baddeleyite-type HfO2, N interstitial defect
functional: HSE06
remark: N_i can rearrange into a lower defect
trap level E_t − E_v (3+/2+): 0.93 eV
trap depth E_c − E_t (3+/2+): 4.75 eV
trap level E_t − E_v (2+/+): 2.00 eV
trap depth E_c − E_t (2+/+): 3.69 eV
trap level E_t − E_v (+/0): 2.51 eV
trap depth E_c − E_t (+/0): 3.18 eV

Cd4Te3Se in R3m, rhombohedral, H interstitial defect
functional: r²SCAN+rVV10 with HSE06 band edges
trap level E_t − E_v (+/-): 0.97 eV
trap depth E_c − E_t (+/-): 0.22 eV

Na2MgSi5O12 clinopyroxene, Si vacancy, 2f position, fractional coordinates 0.5, 0.85, 0.25
functional: r²SCAN with HSE06 band edges
trap level E_t − E_v (3-/4-): 4.78 eV
trap depth E_c − E_t (3-/4-): 2.23 eV

CaZnOS in P6_3mc, hexagonal, Eu on the Ca site
functional: r²SCAN with HSE06 band edges
trap level E_t − E_v (+/0): 1.93 eV
trap depth E_c − E_t (+/0): 2.11 eV

Ba3Si2As4 in C2/c, monoclinic, As vacancy, 8f site at (0.24, 0.43, 0.25)
functional: DD-RSH-CAM
remark: further charges may be stable
trap level E_t − E_v (3+/+): 0.38 eV
trap depth E_c − E_t (3+/+): 1.05 eV
trap level E_t − E_v (+/0): 1.41 eV
trap depth E_c − E_t (+/0): 0.02 eV

Zn3BeTe4 in P-43m, Zn on Te's site
functional: r²SCAN+rVV10 with HSE06 band edges
trap level E_t − E_v (2+/+): 0.58 eV
trap depth E_c − E_t (2+/+): 2.20 eV
trap level E_t − E_v (+/0): 0.77 eV
trap depth E_c − E_t (+/0): 2.00 eV
trap level E_t − E_v (0/-): 1.35 eV
trap depth E_c − E_t (0/-): 1.43 eV

KNa2O(OH) in I4mm, tetragonal, F on the O site, Wyckoff position 2a (0, 0, 0.36)
functional: r²SCAN with HSE06 band edges
trap level E_t − E_v (+/-): 3.65 eV
trap depth E_c − E_t (+/-): 0.19 eV